Computed values

K2RuO2Cl4 (I4/mmm)
functional: DFT-r2SCAN
remark: without LO-TO splitting
top zone-centre optical mode: 911 cm^-1

Bi2Ti4O11 (C2/c)
functional: r2SCAN+U
E_form: -2.8 eV/atom

orthorhombic magnesium selenate (Cmce, #64)
functional: DFT-r2SCAN
E_hull: 59 meV atom⁻¹
atomization energy per atom: 4.11 eV/atom
density ρ: 3.96 g/cc

(010)-oriented orthorhombic ZnLa₂Ca surface (Immm, #71), 10.8 Å slab
functional: r2SCAN+D3(BJ)
computed VBM–CBM gap: 0.0 eV

Ag2ZnSiTe4 (I-4)
functional: an optimally tuned hybrid (PBE-based)
tuned short-range exact-exchange mixing parameter: 32.1 %
spread Ω of the Wannier function used in the optimal tuning: 3.20 Å²

C5FeTe5 (C2/c)
functional: DFT (LDA)
remark: doubtful: it includes the strain energy of another functional's geometry
E_form: 1.5 eV/atom

hexagonal CuAgY₂O₄ (P6̄m2, #187), negative charge carriers (e⁻)
functional: r2SCAN + SOC
thermopower S with 1e+18 carriers/cm³ at 600 K: -578 μV/K
thermopower S with 1e+19 carriers/cm³ at 600 K: -380 μV/K
thermopower S with 1e+20 carriers/cm³ at 600 K: -191 μV/K
thermopower S with 1e+21 carriers/cm³ at 600 K: -50 μV/K

Fr2NaMnAs2 (Ibam)
functional: r2SCAN+rVV10
bulk resistivity times mean free path along the axis where the product is largest: 324 ×10⁻¹⁶ Ω m²
degree of transport spin polarisation: 100 %

Mg3HgO4 (Cmmm), Li on Mg's site, site 4f at 0.25 0.25 0.5, in equilibrium with the phases into which the crystal would decompose
functional: r2SCAN with HSE06 band edges
remark: further charges may be stable
ΔE_f(q = +1) with the Fermi energy at the VBM: 1.16 eV
ΔE_f(q = -1) with the Fermi energy at the VBM: 0.85 eV

orthorhombic Mo₅Si (Cmmm, #65)
functional: DFT-r2SCAN
density ρ: 9.354 g/cc
mean distance to the closest neighbouring atom: 2.678 Å
unit cell dimension a: 4.312 Å
unit-cell edge length b: 13.10 Å
cell parameter along the c axis: 3.191 Å
average nearest-neighbor distance around Mo (CN = 14): 2.874 Å

Ca3Se2S (Immm)
functional: r2SCAN+rVV10
zz component of the Se electric-field-gradient tensor in its principal axis system: 0.64 ×10²¹ V/m²
selenium electric field gradient (EFG) asymmetry parameter: 0.15
zz component of the S electric-field-gradient tensor in its principal axis system: -0.57 ×10²¹ V/m²
sulfur electric field gradient (EFG) asymmetry parameter: 0.26
S quadrupolar coupling constant C_Q (absolute value): 0.948 MHz
highest pure quadrupole resonance frequency of sulfur: 0.479 MHz

(100)-oriented tetragonal USbSe surface (P4/nmm, #129), 8.2 Å slab
functional: MACE-MPA-0 (machine-learned potential)
surface energy γ: 0.7 J m⁻²

Sr2(NO3)(OH)3 (P-62m)
functional: DFT-r2SCAN
zz component of the Sr electric-field-gradient tensor in its principal axis system: -3.95 ×10²¹ V/m²
strontium electric field gradient (EFG) asymmetry parameter: 0.00
Sr quadrupolar coupling constant C_Q (absolute value): 29.1 MHz
highest pure quadrupole resonance frequency of strontium: 4.85 MHz
zz component of the N electric-field-gradient tensor in its principal axis system: -0.49 ×10²¹ V/m²
nitrogen electric field gradient (EFG) asymmetry parameter: 0.00

rhombohedral SnZr₆C (R3̄, #148)
functional: DFT-r2SCAN
shortest Zr–C bond length: 2.27 Å
shortest Zr–Sn bond length: 3.16 Å

Fd-3m LaMg2(100) on P63/mmc SrCuAs(10-10)
functional: r2SCAN+rVV10
remark: this method failed a lab check: work of separation
W_sep: 1.55 J m⁻²

SrMn2As2 (P-3m1)
functional: DFT-r2SCAN
remark: not the ground state; doubtful: it relaxed to a cell whose proportions differ from the given one's by over 8%
frequency of the lowest Γ-point optical mode (negative values denote imaginary frequencies): 89.17 cm^-1

tetragonal PtRh₂V (P4/mmm, #123)
functional: DFT-r2SCAN
bulk resistivity times mean free path along the axis where the product is largest: 9.09 ×10⁻¹⁶ Ω m²

tetragonal ZnLiRbS₂ (I4̄m2, #119)
functional: DFT-r2SCAN
density of states effective mass for electrons: 0.28 m_e
conduction band effective density of states N_c at 300 K: 3.8e+18 cm⁻³
CB1–CB2 separation: 1.16 eV
hole mass: 1.9 m_e
density-of-states mass m_d* for holes: 6.2 m_e
valence band effective density of states N_v at 300 K: 3.9e+20 cm⁻³

orthorhombic Ru₅WTi₆ (Immm, #71)
functional: DFT-r2SCAN
mean atomic volume: 15 Å3/atom

monoclinic C₂HAg₂ClN₂S₂ (P2₁/c, #14)
functional: r2SCAN + SOC
spin splitting of the valence band: 0.00 meV
spin-splitting parameter α of the valence band: 0.00 eV Å
SOC-induced conduction-band spin splitting: 0.00 meV
spin-splitting coefficient α_CB: 0.00 eV Å

rhombohedral Al₃PdCa₂ (R3̄m, #166)
functional: DFT-r2SCAN
absorption cross section per particle volume (C_abs/V) for a small sphere immersed in water, 400 to 700 nm: 28 μm²/μm³
absorption cross section per particle volume (C_abs/V) for a small sphere immersed in water, 700 to 1350 nm: 4.9 μm²/μm³

monoclinic Mn₄CaO₆ (P2₁, #4)
functional: r2SCAN+U shifted to the HSE06 gap
computed blueshift of the absorption onset from the bandgap: 0.09 eV
direct-transition absorption onset at α = 10 × 10⁴ cm⁻¹: 2.32 eV
589 nm absorption coefficient due to k-conserving transitions: 0.00 per μm
ideal PCE at 0.5 μm absorber thickness (direct transitions only): 17.6 %

triclinic MnPO₄F (P1̄, #2), T = 300 K
functional: r2SCAN+U
median mean free path of heat-carrying phonons: 45 nm
median v_g of heat-carrying phonons: 3.8 km s⁻¹
median lifetime of heat-carrying phonons: 10 ps

triclinic C₃₆H₁₆F₁₀O₂ (P1̄, #2)
functional: DFT-HSE06
computed VBM–CBM gap: 2.4 eV